Simulation summary

## Hf3TiIn(010) (No. 63), 11.3-Å-thick slab
PBEsol results
E_vac − EF: 4.24 eV

## Sc5Rh(001) (No. 12), Sc termination above Sc and Rh
r2SCAN results
E_vac − EF: 3.28 eV

## RuRh (Pmma), (101) surface
r2SCAN results
E_vac − EF: 4.62 eV

## NiPt2O6(0001) (No. 162), 3 O termination above 2 Pt
r2SCAN results
E_vac − EF: 7.77 eV

## PdPt3Pb4(10-11) (No. 164)
r2SCAN results
E_vac − EF: 4.20 eV

## CaCu10Zn2(001) (No. 69)
r2SCAN results
E_vac − EF: 4.12 eV

## HoIn3 (Pm-3m), (100) surface, ending in HoIn over 2 In
r2SCAN results
E_vac − EF: 3.48 eV

## PrMgGa3(010) (No. 63)
r2SCAN results
E_vac − EF: 3.91 eV

## ZrVSe4(001) (No. 4), 13.1-Å-thick slab
r2SCAN results
E_vac − EF: 4.78 eV

## Ti2Ta2C3(201) (No. 12), Ti termination above C
r2SCAN results
E_vac − EF: 3.31 eV

## Li13Sn5 (P-3m1), (10-11) surface, ending in half a plane of Sn over Li, Li, Li, Li, Sn, Li, Li and Sn
r2SCAN results
E_vac − EF: 3.10 eV

## B20 PtAl(100) (No. 198)
LDA results
E_vac − EF: 4.69 eV

## TaRu3 (P-6m2), (0001) surface, ending in Ta over Ru
r2SCAN results
E_vac − EF: 5.27 eV

## LaNi4Cu(11-20) (No. 187)
r2SCAN results
E_vac − EF: 3.73 eV

## WRuB4 (P-6m2), (11-20) surface, 5.8 Å film
r2SCAN results
E_vac − EF: 4.74 eV

## Ti4N(110) (No. 65)
r2SCAN results
E_vac − EF: 3.88 eV